Computed values

HSE06 with spin–orbit coupling run on AlAs0.6875P0.3125/In0.125Al0.875P interface, strained to GaAs (001) finished: CBO (second layer relative to the first layer) = -0.172 eV, VBO (first layer relative to the second layer) = 0.191 eV, calculated band gap of the first layer = 1.930 eV, calculated band gap of the second layer = 1.949 eV
HSE06 with spin–orbit coupling run on In0.4375Ga0.5625As/In0.25Al0.75As interface, strained to GaAs (001) finished: CBO (second layer relative to the first layer) = 0.542 eV, VBO (first layer relative to the second layer) = 0.464 eV, calculated band gap of the first layer = 0.784 eV, calculated band gap of the second layer = 1.79 eV
HSE06 with spin–orbit coupling run on In0.5Ga0.5P/GaAs0.6875P0.3125 interface, strained to GaAs (110) finished: CBO (second layer relative to the first layer) = -0.075 eV, VBO (first layer relative to the second layer) = -0.366 eV, calculated band gap of the first layer = 1.945 eV, calculated band gap of the second layer = 1.505 eV
HSE06 with spin–orbit coupling run on GaAs0.0625Sb0.9375/In0.9375Ga0.0625As on InAs(001) finished: CBO (second layer relative to the first layer) = -0.814 eV, VBO (first layer relative to the second layer) = 0.543 eV, calculated band gap of the first layer = 0.548 eV, calculated band gap of the second layer = 0.277 eV
a dielectric-dependent hybrid with spin–orbit coupling run on KNbO3/KNb0.5Sb0.5O3 interface, strained to KNb0.5Sb0.5O3 (001) (remark: this method failed a lab check: barrier for electrons) finished: CBO (second layer relative to the first layer) = 1.174 eV
HSE06 with spin–orbit coupling run on In0.9375Ga0.0625As/AlAs0.75Sb0.25 interface, strained to In0.75Al0.25As (001) finished: CBO (second layer relative to the first layer) = 0.889 eV, VBO (first layer relative to the second layer) = 0.144 eV, calculated band gap of the first layer = 0.333 eV, calculated band gap of the second layer = 1.37 eV
HSE06 with spin–orbit coupling run on In0.75Al0.25As0.875Sb0.125/AlSb interface, strained to GaSb (110) finished: CBO (second layer relative to the first layer) = 1.143 eV, VBO (first layer relative to the second layer) = -0.181 eV, calculated band gap of the first layer = 0.471 eV, calculated band gap of the second layer = 1.433 eV
HSE06 with spin–orbit coupling run on In0.1875Al0.8125As0.625P0.375/In0.625Ga0.375P interface, strained to GaAs (001) finished: CBO (second layer relative to the first layer) = -0.133 eV, VBO (first layer relative to the second layer) = -0.134 eV, calculated band gap of the first layer = 2.012 eV, calculated band gap of the second layer = 1.745 eV